Compound  Symmetry  lab value  Method  Remark  Enthalpy of formation [eV atom⁻¹]
ordered Sr0.5Ca0.5O2  C2  -  r²SCAN  -  -2.12
PdBiAs  P213  -  r²SCAN  -  -0.24
Mg3S2Se  Immm  -  HSE  doubtful: it includes the strain energy of another functional's geometry  -1.50
dysprosium oxide telluride  I4/mmm  -  HSE  -  -3.15
ZnMn2Br6  C2/c  -  r2SCAN+U+rVV10  -  -1.11
Ti5IrPd4  P4/mmm  -  r²SCAN  -  -0.63
Mn2Co4AlSi  R-3m  -  r²SCAN  -  -0.44
germanium disulphide  Cmc21  GeS2 (phase not stated): formation enthalpy = -125.4 kJ/mol (298 K)  r2SCAN+rVV10  -  -0.37
CoPtCu  C2/m  -  MACE-MPA-0 (machine-learned potential)  -  -0.03
CsLaCdBr6  P-31c  -  r2SCAN+rVV10  -  -1.77
AgGe2SiP4  Fmm2  -  MS2  doubtful: it includes the strain energy of another functional's geometry  0.03
HgCdTe2  P3221  -  HSE06+D3  -  -0.30